Computed values

Task: estimate the AMSET without the carriers' screening of phonons (r²SCAN's bands fitted to HSE06's, without spin-orbit coupling) result for Mg3ZnTe4 [P-43m] (temperature: 900, bands: hse06, carriers: holes, doping: 19).
Answer: hole mobility at 900 K (AMSET) 6 cm²/(V s), AMSET hole mobility along the second-best axis at 900 K 6 cm²/(V s), Fröhlich scattering fraction for holes in the impurity-free crystal at 900 K 87 %, Fröhlich scattering rate for holes in the pristine material at 900 K 303.1 per ps, AMSET-calculated mobility at 900 K for a hole concentration of 10¹⁹ cm⁻³ 5 cm²/(V s) and hole conductivity σ_p from AMSET (10¹⁹ holes/cm³, 900 K) 8 S/cm